Calculated properties

- silver manganese oxide AgMn3O6 in P2/m: r2SCAN+U cell volume (Z = 2) 252.8 Å³
- scandium niobium sulfide ScNbS4 in P2/c: r²SCAN cell volume (12 atoms) 255.5 Å³, volume per atom 21.29 Å³
- Gd2Si2O7 in P41212: r²SCAN cell volume (Z = 4) 554.0 Å³
- ZnCdB2O5 in Pc: r²SCAN cell volume 188.6 Å³, number of formula units Z 2, volume per atom 10.48 Å³
- rocksalt YSb in Fm-3m: GGA-PBEsol cell volume 228.9 Å³, number of formula units Z 4
- intermetallic NbRe in Cmme: r²SCAN cell volume (Z = 4) 129.9 Å³
- Ga3P2As in P3m1: r²SCAN cell volume 126.3 Å³, number of formula units Z 1
- intermetallic TiNb4 in R-3m: DFT-LDA cell volume (hexagonal axes, 15 atoms) 256.4 Å³
- magnesium telluride MgTe in P42/mnm: GGA-PBEsol cell volume 278.9 Å³, number of atoms in the cell 8
- iron cobalt nickel boride FeCo2NiB4 in Amm2: PET-OMat-S (machine-learned potential) cell volume 125.9 Å³, number of atoms in the cell 16
- KGeSiH in P3m1: r²SCAN cell volume 248.8 Å³, number of formula units Z 3
- TaSc2AsO8 in Cmmm: HSE cell volume (24 atoms) 267.2 Å³
- intermetallic ZrAgGa in C2/m: r2SCAN+D3(BJ)-ATM cell volume 218.7 Å³, number of atoms in the cell 12
- B4 MgS: MACE-MPA-0 (machine-learned potential) cell volume (4 atoms) 92.78 Å³, volume per atom 23.19 Å³
- MoWSe2Te2 in P3m1: PET-MAD-S 1.6+D3(BJ) (machine-learned potential) cell volume 136.8 Å³, number of formula units Z 1
- cobalt silicide CoSi in Pnma: SG4 cell volume (Z = 4) 89.85 Å³